DFT results

formula	symmetry	system	functional	result
Ba2BiIrO6	Fm-3m, No. 225	193Ir Mössbauer spectroscopy	r²SCAN	isomer shift against Ir metal (Ir) -0.21 mm/s; quadrupole splitting (Ir) 0.00 mm/s
Zr3Ru2IrGa3	P-62m	193Ir Mössbauer spectrum	r²SCAN	isomer shift against Ir metal (Ir) 0.63 mm/s
CrIr2Al8	Immm, No. 71	193Ir Mössbauer spectroscopy	r²SCAN	isomer shift against Ir metal (Ir) 0.47 mm/s
Ta4Ir	I4/m, No. 87	193Ir Mössbauer spectroscopy	r²SCAN	isomer shift against Ir metal (Ir) 1.30 mm/s
VIrAl2	Fm-3m, No. 225	193Ir Mössbauer spectroscopy	r²SCAN	isomer shift against Ir metal (Ir) 0.23 mm/s; quadrupole splitting (Ir) 0.00 mm/s
Sn3IrS8	C2/m, No. 12	193Ir Mössbauer spectroscopy	r²SCAN+rVV10	isomer shift against Ir metal (Ir) -0.67 mm/s
MoMn4Ir	F-43m, No. 216	193Ir Mössbauer spectroscopy	r²SCAN	isomer shift against Ir metal (Ir) 0.37 mm/s
Zr4RhIr2	R-3m, No. 166	193Ir Mössbauer spectroscopy	r²SCAN	isomer shift against Ir metal (Ir) 2.40 mm/s